Calculated properties

At the r²SCAN level, Ba2Au5In3 (Ibam) shows a formation enthalpy of -0.6 eV atom⁻¹.

At the r²SCAN+rVV10 level, silver(I) nitrite (C2) shows a single-crystal elastic constant C44 of 5.4 GPa, a single-crystal elastic constant C55 of 7.6 GPa, a single-crystal elastic constant C66 of 11.3 GPa, a single-crystal elastic constant C15 of 6.5 GPa, a single-crystal elastic constant C25 of 16.0 GPa and a single-crystal elastic constant C35 of -0.5 GPa.

At the r²SCAN level, Pd2AuBi (Fm-3m) shows a density of states at the Fermi level of 0.33 per eV per atom.

According to GGA-PBEsol, BaMg2Zn2 (C2/m) has a bulk modulus K of 31 GPa.